Simulation summary

We ran HSE06 on C6H8MnN8O4 (Pnnm) and found that its calculated VBM–CBM gap is 3.5 eV.
When BaPdF₄ (I4/mcm, #140) is calculated with r²SCAN, the rms displacement of Ba along c at 298 K is 0.121 angstrom, the root mean square atomic displacement (Ba, ⊥ c, 298 K) is 0.106 angstrom, the rms displacement of Pd along c at 298 K is 0.098 angstrom, the root mean square atomic displacement (Pd, ⊥ c, 298 K) is 0.106 angstrom, the rms displacement of F along c at 298 K is 0.144 angstrom and the root mean square atomic displacement (F, ⊥ c, 298 K) is 0.145 angstrom.
We ran vdW-DF3-opt2 on RbKAlF₅ (Pmmm, #47) and found that its E_form is -3.4 eV atom⁻¹.
We ran r²SCAN on MgFeSn₂ (Cmcm, #63) and found that its number of electrons in occupied 3d states per Fe atom is 7.0, its band center ε_3d − EF of occupied Fe states is -2.18 eV, its number of electrons in occupied 5s states per Sn atom is 1.5, its band center ε_5s − EF of occupied Sn states is -7.48 eV, its number of electrons in occupied 5p states per Sn atom is 3.1 and its band center ε_5p − EF of occupied Sn states is -3.44 eV.
When Y2CdGe2 (P4/mbm) is calculated with r²SCAN, the thermal expansion coefficient along the a axis at 300 K is 16.9 ppm/K, the thermal expansion coefficient along the b axis at 300 K is 16.9 ppm/K and the linear thermal expansion coefficient along the c axis at 300 K is 7.1 ppm/K.
When Co₄Al₃Ge (P4/mmm, #123) is calculated with HSE06 (remark: doubtful), the lowest q = 0 optical phonon frequency ν_opt (minus sign if imaginary) is 100.2 cm^-1.
When BaCa2F7 (C2/m) is calculated with r²SCAN, the K/μ is 1.97, the compressional wave velocity is 5.19 km/s, the transverse acoustic velocity is 2.86 km/s, the average speed of sound is 3.18 km/s, the characteristic Debye temperature Θ is 391 K and the κph,min is 1.0 W/m-K.
We ran vdW-DF2 on Sb substituting for S (Sb_S) in Pt₂SSe (P4̄m2, #115) (site fraction 1/8) (remark: doubtful: it includes the strain energy of another functional's geometry) and found that its substitution energy is 1.5 eV.
When Cs2HgGeS4 (C2) is calculated with r2SCAN+rVV10, the E above hull is 30 meV per atom, the cohesive energy is 3.24 eV atom⁻¹, the mass density is 4.58 g/cm3 and the DFT+SOC formation energy is -0.906 eV atom⁻¹.
We ran LDA on BaPdIrSi₂ (I4̄m2, #119) and found that its mean atomic volume is 20 Å³ per atom.
When Hf₄NiP(101) surface (P4/mcc, #124) (terminated by 2 Hf over NiP) is calculated with r²SCAN, the E_surf is 2.0 J/m^2.
We ran r²SCAN on MnFe₃P₂ (Pm, #6) and found that its partial DOS of Mn 3d states at EF per eV and Mn atom is 0.41, its partial DOS of Fe 3d states at EF per eV and Fe atom is 0.59 and its partial DOS of P 3p states at EF per eV and P atom is 0.20.
We ran r2SCAN with HSE06 band edges on a Ca monovacancy (V_Ca) in Ca₄P₆O₁₉ (P1̄, #2) (on the 2i (0.19, 0.01, 0.63) site) (remark: further charges may be stable) and found that its no-phonon line energy for electron trapping by the defect in charge state -1 is 4.90 eV, its lattice relaxation energy for electron capture by the -1 charge state is 1.92 eV, its mean energy of the phonons coupled to electron capture by a center of charge -1 is 81 meV, its lower bound on the Huang–Rhys factor S for electron capture in charge state -1 is 23.7, its classical activation energy for non-radiative electron capture by a centre of charge -1 is 1.15 eV and its luminescence peak if a centre of charge -1 captures an electron radiatively is 2.98 eV.
We ran HSE06 on Hf on Ge's site next to a vacancy of O in α-quartz GeO2 (P3121) and found that its total spin moment for q = +2 is 0 Bohr magnetons and its total spin moment for q = 0 is 0 Bohr magnetons.
When TmCrO3 (Pnma) is calculated with r2SCAN+U (remark: 4f levels left out), the E above hull is 0.0 meV per atom, the mass density is 8.40 g/cm3 and the net magnetisation without the 4f contribution is 0.00 μB per formula unit.
We ran MACE-MPA-0 (machine-learned potential) on AgBO₂ (Cc, #9) (remark: doubtful: it relaxed to a cell whose proportions differ from the given one's by over 8%) and found that its lowest q = 0 optical phonon frequency ν_opt (minus sign if imaginary) is 48.35 cm^-1.
We ran r²SCAN on LaOS (Cmce, #64) and found that its rate of change of the band gap with pressure is 7.8 meV/GPa, its calculated band gap volume deformation potential is -0.72 eV, its calculated change in the smallest direct energy gap per unit volumetric strain is -1.18 eV and its incompressibility K is 92.5 GPa.
When RbNbOBr₄ (C2, #5) is calculated with r2SCAN+rVV10 (remark: without LO-TO splitting), the ω_max(Γ) is 735 cm^-1.
We ran PET-OMat-S (machine-learned potential) on MgPbTi₂O₆ (Pmm2, #25) and found that its lowest q = 0 optical phonon frequency ν_opt (minus sign if imaginary) is 67.48 cm^-1.
We ran r²SCAN on LaPtAu₄ (R3m, #160) (remark: metallic, and in good metals electrons carry most of the heat) and found that its K/μ is 3.92, its compressional wave velocity is 3.39 km/s, its transverse acoustic velocity is 1.48 km/s, its average speed of sound is 1.67 km/s, its characteristic Debye temperature Θ is 183 K and its κph,min is 0.48 W/m-K.
When C15H15FN4O4 (P-1) is calculated with HSE06, the calculated smallest direct band-gap energy Eg,dir is 4.11 eV and the calculated band gap including spin-orbit coupling is 4.07 eV.
When GdMgPd (P6̄2m, #189) is calculated with r²SCAN, the interband imaginary permittivity ε″ at 0.5 eV is 85, the interband imaginary permittivity ε″ at 0.75 eV is 57, the interband imaginary permittivity ε″ at 1 eV is 35, the interband imaginary permittivity ε″ at 1.25 eV is 26, the interband imaginary permittivity ε″ at 1.5 eV is 22 and the interband imaginary permittivity ε″ at 2 eV is 14.
We ran r2SCAN with spin–orbit coupling on hole transport in Rb₃ScCl₆ (Fm3̄m, #225) and found that its S (900 K, doping 1e+18 cm⁻³) is 831 μV/K, its S (900 K, doping 1e+19 cm⁻³) is 633 μV/K, its S (900 K, doping 1e+20 cm⁻³) is 434 μV/K and its S (900 K, doping 1e+21 cm⁻³) is 236 μV/K.
We ran r2SCAN with spin–orbit coupling on Mn₃Ru (Immm, #71) and found that its orbital magnetic moment of ruthenium with spins along c is -0.012 Bohr magnetons.